DFT results

crystal & space group & case & functional & remark & result & measured \\
\hline
trigonal MgCdMnF₆ & P3̄1c, #163 & - & r2SCAN+U shifted to the HSE06 gap & - & refractive index at long wavelengths 1.49; electronic permittivity 2.22; refractive index at 589 nm 1.50; birefringence at long wavelengths 0.025; birefringence at 589 nm 0.026; Abbe number 71 & - \\
Y4PtPS2 & P2/m & - & DFT-r2SCAN & - & computed band gap with spin-orbit coupling 0.00 eV & - \\
tetragonal Ba₄SnS₅ & I4, #79 & - & r2SCAN+rVV10 & - & mean Bader basin volume (Ba) 27.4 Å³; mean Bader basin volume (Sn) 27.5 Å³; mean Bader basin volume (S) 35.1 Å³ & - \\
orthorhombic GaAl₅As₆ & Pmm2, #25 & -1.2% (001) biaxial strain & DFT (LDA) & - & energy relative to the unstrained cell 2.382 meV/atom; mean in-plane stress, positive in tension -1.420 GPa & - \\
orthorhombic Zr₂Ir & Pnma, #62 & - & DFT-r2SCAN & - & computed band gap 0.0 eV & Zr2Ir (I4/mcm): band gap 0 eV (a metal, no gap) \\
orthorhombic Na₂PbO₂ & Pbcn, #60 & - & DFT-r2SCAN & - & mean on site force constant (Na) 59 N/m; mean on site force constant (Pb) 208 N/m; mean on site force constant (O) 128 N/m & - \\
Hf4ZrSe8Te2 & P3m1 & at 8 GPa & r2SCAN+rVV10 & - & change in volume -14.30 % & - \\
Y4Pt3Sn & Pmm2 & - & DFT-r2SCAN & - & mean Bader basin volume (Y) 15.8 Å³; mean Bader basin volume (Pt) 30.8 Å³; mean Bader basin volume (Sn) 32.0 Å³ & - \\
orthorhombic Mg₃Ti₂O₇ & Cmc2₁, #36 & - & DFT-r2SCAN & - & electronic permittivity 4.68; ionic permittivity 40.2; refractive index 2.16; birefringence 0.067; reflectance below the gap 0.135; electronic polarisability 15.9 Å³ per formula unit & - \\
Y2CuIn & Fm-3m & - & MS-PBEl & - & energy of formation -0.4 eV/atom & - \\
orthorhombic InGa₂N₃ & Cmc2₁, #36 & - & r2SCAN+rVV10 & - & bulk modulus 180 GPa & - \\
triclinic SbO(SO₄) & P1̄, #2 & - & DFT-r2SCAN & - & elastic constant (C24) -7.3 GPa; elastic constant (C25) -12.0 GPa; elastic constant (C26) 27.5 GPa; elastic constant (C34) 19.0 GPa; elastic constant (C35) 38.6 GPa; elastic constant (C36) 29.9 GPa & - \\
orthorhombic LiEuGe₂ & Pnma, #62 & - & DFT-r2SCAN & - & plasma frequency 1.76 eV; rms Fermi velocity 2.19 ×10⁵ m/s; resistivity times mean free path 37.0 ×10⁻¹⁶ Ω m²; lowest plasma frequency 1.40 eV; highest plasma frequency 1.94 eV; resistivity times mean free path along best axis 32.5 ×10⁻¹⁶ Ω m² & - \\
AlN & Fm-3m & Ti on Al's site & r2SCAN with HSE06 band edges & - & transition level above valence band (+1/0) 2.86 eV; transition level below conduction band (+1/0) 3.20 eV; transition level above valence band (0/-1) 4.06 eV; transition level below conduction band (0/-1) 2.00 eV; transition level above valence band (-1/-2) 5.17 eV; transition level below conduction band (-1/-2) 0.89 eV & - \\
monoclinic RbAgZrSeS₂ & P2₁/m, #11 & T = 300 K & r2SCAN+rVV10 & - & median speed (heat carriers along the worst direction) 1.4 km/s; median lifetime (heat carriers along the worst direction) 21 ps & - \\
orthorhombic BaAl₂Si₂ & Cmcm, #63 & - & DFT-r2SCAN & - & absorption of a small sphere in water (400 to 700 nm) 8.2 μm²/μm³; absorption of a small sphere in water (700 to 1350 nm) 2.0 μm²/μm³ & - \\
rhombohedral Na₃Ag₃As₂ & R3̄m, #166 & - & DFT-r2SCAN & - & electron density of states mass 0.41 m_e; effective density of conduction states at 300 K 6.6e+18 per cm³; distance to the next conduction band 0.61 eV; hole mass 0.59 m_e; hole density of states mass 1.2 m_e; effective density of valence states at 300 K 3.5e+19 per cm³ & - \\
CdGaAlSe4 & I-4 & - & G0W0 with spin-orbit coupling & - & computed band gap 3.0 eV & - \\
SrSnO₃/YIn₀.₇₅Ga₀.₂₅O₃ heterojunction on PbSnO₃(001) & - & - & a dielectric-dependent hybrid+SOC & - & hole barrier from the first layer into the second -0.737 eV; computed first layer's gap 4.18 eV; computed second layer's gap 4.80 eV & - \\
CuAu-ordered CuInS₂ & - & under biaxial strain of +1.6% in the (001) plane, other dimensions fixed & evGW0@r2SCAN & - & computed band gap 0.4 eV & unstrained CuInS2 (I-42d): band gap 1.53 eV (bulk) \\
rhombohedral Zr₈C₅N₃ & R3̄m, #166 & - & DFT-r2SCAN & - & interband ε2 (0.5 eV) 9.3; interband ε2 (0.75 eV) 3.6; interband ε2 (1 eV) 4.1; interband ε2 (1.25 eV) 3.1; interband ε2 (1.5 eV) 3.6; interband ε2 (2 eV) 3.9 & - \\
cubic LaAl₃Sn₂O₈ & Pn3̄m, #224 & - & DFT-r2SCAN & - & shear modulus 44 GPa; Young's modulus 115 GPa & - \\
monoclinic La₄AuAsSe₂ & P2/m, #10 & - & r2SCAN+rVV10 & - & shear modulus 28.4 GPa; Young's modulus 74.9 GPa; Poisson ratio 0.32; density 7.06 g/cm³; hydrostatic bulk modulus 69.6 GPa; universal anisotropy index 1.0 & - \\
hexagonal ScMn₆P₄ & P6̄m2, #187 & - & DFT-r2SCAN & - & energy of formation -0.7 eV/atom & - \\
rhombohedral RbCeS₂ & R3̄m, #166 & -1.2% strain applied along the [11̄00] axis & DFT-HSE06 & - & net moment 0.2 μB/atom & - \\
rhombohedral In₂S₃ & R3̄m, #166 & - & revM11 & - & computed band gap 6.5 eV & In2S3 (β, I41/amd): band gap 2.0 eV (direct) \\
monoclinic In₃AsSe₃ & Cm, #8 & - & HSE06+SOC & - & undoped Seebeck coefficient with scattering by density of states (600 K) -724 μV/K; undoped Seebeck coefficient with scattering by density of states (900 K) -472 μV/K & - \\
tetragonal Li₈Ga & I4/mmm, #139 & - & DFT-r2SCAN & - & energy of formation -0.1 eV/atom & - \\
CuMg30AlO32 & P4/mmm & - & DFT-r2SCAN & - & electrons per atom (filled shells, Cu 3d) 9.9; band centre from the valence band top (filled shells, Cu 3d) -0.91 eV; electrons per atom (filled shells, Al 3p) 0.7; band centre from the valence band top (filled shells, Al 3p) -7.17 eV; electrons per atom (filled shells, O 2p) 5.5; band centre from the valence band top (filled shells, O 2p) -5.38 eV & - \\
monoclinic In₂Te₅ & C2/m, #12 & - & rVV10 & without LO-TO splitting & top optical phonon 183 cm-1 & - \\
tetragonal HfTi₃C₂N₂ & P4mm, #99 & (1 1 0) surface plane, 6.5 Å slab & r2SCAN+SOC & - & computed band gap 0.0 eV & - \\
orthorhombic Ca₃In₂O₆ & Pmc2₁, #26 & - & DFT-r2SCAN & - & electronic permittivity by r2SCAN 3.90 & - \\